Calculated properties

DFT (PBEsol) gives InBAl2N4 (P3m1) a unit-cell volume of 84.10 Å³ and a number of atoms in the cell of 8. r²SCAN+rVV10 predicts that monoclinic K<sub>3</sub>NbWO<sub>7</sub> (P2<sub>1</sub>/m) has a cell volume V of 371.8 Å³ and a number of formula units Z of 2. r2SCAN meta-GGA gives cubic PtCu (Pm-3m) a cell volume of 26.83 Å³, a number of formula units Z of 1 and a volume per atom of 13.41 Å³. WC predicts that CdBe2HgTe4 (I-4) has a unit-cell volume (16 atoms) of 441.8 Å³. r²SCAN+U predicts that monoclinic CsCu<sub>6</sub>F<sub>18</sub> (P2/m) has a volume of the conventional unit cell (Z = 1) of 344.0 Å³ and a volume per atom of 13.76 Å³. MACE-MPA-0 (machine-learned potential) predicts that MnP-type nickel monosilicide (Pnma) has a unit-cell volume of 96.62 Å³ and a number of atoms in the cell of 8. r2SCAN meta-GGA gives cubic CoCu<sub>4</sub>Sn (F-43m) (remark: not the ground state) a conventional cell volume (24 atoms) of 320.8 Å³. optB86b-vdW predicts that ThH2Br2 (P-3m1, #164) has a unit cell volume of 96.85 Å³ and a number of atoms in the cell of 5.